* Pt4ZnCd2Al (#42): hybrid DFT (HSE06) cell volume (32 atoms) 503.1 Å³
* CrP4 (#15): DFT (r2SCAN) cell volume V (Z = 4) 311.8 Å³
* Ca2Ag4In5 (#71): DFT (r2SCAN) volume of the conventional unit cell (22 atoms) 507.8 Å³
* Ba3SrSb4O14 (Amm2): DFT (PBEsol) unit cell volume (44 atoms) 647.6 Å³, volume per atom 14.72 Å³
* CsLiTe (#129): DFT (r2SCAN) unit-cell volume (6 atoms) 213.4 Å³
* SrBiBS4 (#12): DFT (LDA) volume of the unit cell 603.8 Å³, number of formula units Z 4
* Ta12Pt2AgAl (P2/m): MACE-MPA-0 (machine-learned potential) unit cell volume (Z = 1) 276.2 Å³, volume per atom 17.26 Å³
* Al6As5P (Cm): GFN1-xTB (tight binding) volume of the conventional unit cell 518.0 Å³, number of formula units Z 2, volume per atom 21.58 Å³
* ZrTiB4 (P6/mmm): DFT (LDA) cell volume (6 atoms) 54.24 Å³, volume per atom 9.039 Å³
* Zr2AlN (#166): DFT (PBEsol) cell volume (hexagonal axes, 12 atoms) 193.3 Å³
* Mo4B2SnGe (#187): PET-MAD-S 1.6 (machine-learned potential) unit cell volume 114.2 Å³, number of formula units Z 1, volume per atom 14.28 Å³
* MnAu5 (#65): DFT (r2SCAN) volume of the unit cell 206.5 Å³, number of formula units Z 2
* Pt (#63): MEAM (force field) (remark: doubtful) volume of the unit cell 60.20 Å³, number of atoms in the cell 4
* In3Al2GaSb3As3 (#8): PET-MAD-S 1.6 (machine-learned potential) unit cell volume (24 atoms) 687.9 Å³, volume per atom 28.66 Å³
* MnIrGa (I4mm): PET-OMat-S (machine-learned potential) (remark: not the ground state) cell volume V 79.47 Å³, number of formula units Z 2
* MoNi3 (Pm-3n): MACE-MPA-0 (machine-learned potential) unit cell volume 97.73 Å³, number of atoms in the cell 8, volume per atom 12.22 Å³
* Mo3Mn2 (#123): DFT (PBEsol) cell volume 134.5 Å³, number of atoms in the cell 10, volume per atom 13.45 Å³
* SnSb3Te6 (#8): r2SCAN+rVV10 unit-cell volume 650.0 Å³, number of atoms in the cell 20, volume per atom 32.50 Å³
* SrCaMnBiO6 (#8): MACE-MPA-0 (machine-learned potential) conventional cell volume 266.8 Å³, number of atoms in the cell 20
* KYP4O12 (#15): r2SCAN+rVV10 unit cell volume 910.1 Å³, number of atoms in the cell 72, volume per atom 12.64 Å³
* ordered In0.6Sc0.4N (#12): DFT (r2SCAN) unit-cell volume (20 atoms) 244.3 Å³, volume per atom 12.21 Å³
* A15 V3As (Pm-3n): DFT (r2SCAN) unit cell volume (Z = 2) 104.1 Å³
* Hf3TiZn4 (P4/mmm): DFT (r2SCAN) conventional cell volume 136.2 Å³, number of formula units Z 1, volume per atom 17.03 Å³
* CaLaNi4Ge4 (#123): HSEsol cell volume V (10 atoms) 163.9 Å³, volume per atom 16.39 Å³